trigonal Fr2SnH6 in P-3m1 was studied in PBEsol, where its unit cell volume equals 160.6 Å³ and its number of formula units Z equals 1.

Within PBEsol, cubic CaPdAg4 in F-43m is found to have a unit cell volume of 446.5 Å³, a number of atoms in the cell of 24 and a volume per atom of 18.60 Å³.

Within PBEsol, trigonal B3PSb2 in P3m1 is found to have a unit cell volume of 94.09 Å³ and a number of atoms in the cell of 6.

orthorhombic Zr2SnO5 in Cmmm was studied in HSE06, where its cell volume (Z = 2) equals 224.0 Å³ and its volume per atom equals 14.00 Å³.

Within PBE, trigonal Cd5HgS2Se4 in P3m1 is found to have a cell volume V (12 atoms) of 345.0 Å³ and a volume per atom of 28.75 Å³.

cubic Li2Lu in Fd-3m was studied in WC, where its unit-cell volume equals 518.7 Å³ and its number of atoms in the cell equals 24.

Within r²SCAN+rVV10, monoclinic W2O3I4 in C2/m is found to have a conventional cell volume (Z = 4) of 927.4 Å³.

Within rMS-RPBEl, tetragonal KBaSeCl in P4/mmm is found to have a unit-cell volume of 146.8 Å³ and a number of formula units Z of 1.

Within HSE06, monoclinic Ga2TeSSe in Cc is found to have a cell volume of 585.1 Å³, a number of atoms in the cell of 20 and a volume per atom of 29.25 Å³.

Within r2SCAN, cubic Cr3Be3C in Fd-3m is found to have a volume of the conventional unit cell (Z = 16) of 1068 Å³.

Within PBE, trigonal InGa2P2Sb in P3m1 is found to have a volume of the unit cell of 154.0 Å³ and a number of atoms in the cell of 6.

cubic TiMn2Ga in Fm-3m was studied in r²SCAN+rVV10 (remark: doubtful), where its cell volume (Z = 4) equals 224.1 Å³ and its volume per atom equals 14.01 Å³.

tetragonal Cu8AgAl27As18Se18 in P-4m2 was studied in r²SCANh, where its unit-cell volume equals 1608 Å³ and its number of formula units Z equals 1.

Within SevenNet-0 (machine-learned potential), pyrite-type platinum diarsenide is found to have a volume of the conventional unit cell of 222.5 Å³ and a number of atoms in the cell of 12.

Within LAK, ReO3-type tungsten trioxide is found to have a unit cell volume of 55.73 Å³ and a number of formula units Z of 1.

Within MS2, AlB2-type MgB2 in P6/mmm is found to have a unit cell volume (3 atoms) of 28.38 Å³ and a volume per atom of 9.460 Å³.

Within r²SCAN-L, rhombohedral HfV2C2 in R-3m is found to have a unit cell volume (hexagonal axes, 15 atoms) of 174.7 Å³.

Mn2Pd6B in Fm-3m was studied in r2SCAN, where its cell volume (Z = 4) equals 515.9 Å³ and its volume per atom equals 14.33 Å³.

tetragonal Mg5Ag4Bi in P4/mmm was studied in r2SCAN, where its unit cell volume (10 atoms) equals 197.8 Å³ and its volume per atom equals 19.78 Å³.

triclinic C24H24N2O12 in P-1 was studied in r²SCAN+rVV10, where its unit cell volume (62 atoms) equals 522.0 Å³ and its volume per atom equals 8.420 Å³.

Within PBEsol, Cs2Pb2H3Br3 in Pmm2 is found to have a volume of the conventional unit cell (Z = 1) of 337.7 Å³.

Within LDA, SiGe in P3m1 is found to have a unit-cell volume of 164.6 Å³ and a number of formula units Z of 4.

cubic ZnAl in Fd-3m was studied in PBEsol, where its unit cell volume equals 254.7 Å³, its number of formula units Z equals 8 and its volume per atom equals 15.92 Å³.

orthorhombic HfRhPtAu in Pmmm was studied in LDA, where its unit cell volume (Z = 1) equals 62.00 Å³.

Within r²SCAN+rVV10, triclinic Pb8RhSn7Te16 in P1 is found to have a unit cell volume (32 atoms) of 1042 Å³.

HfRhAs in P-62m was studied in PBEsol, where its cell volume (Z = 3) equals 143.7 Å³.

orthorhombic Y4SeSTe4 in Imm2 was studied in LDA, where its volume of the unit cell equals 655.5 Å³ and its number of atoms in the cell equals 20.

Within HSE06+D3, 1T-hafnium disulfide in P-3m1 is found to have a conventional cell volume (3 atoms) of 68.20 Å³.

monoclinic Sr2V3O8 in C2/m was studied in r²SCAN+U, where its volume of the unit cell equals 339.8 Å³ and its number of formula units Z equals 2.

Within PET-OMAD-S (machine-learned potential), monoclinic TaW6Mo in P2/m is found to have a unit cell volume (8 atoms) of 126.9 Å³.

orthorhombic K3BiO4 in Pmn21 was studied in r²SCAN+rVV10, where its cell volume V equals 355.8 Å³, its number of atoms in the cell equals 16 and its volume per atom equals 22.24 Å³.

Within PBEsol+U, cubic LaCrF6 in Fm-3m is found to have a unit-cell volume (Z = 4) of 607.0 Å³ and a volume per atom of 18.97 Å³.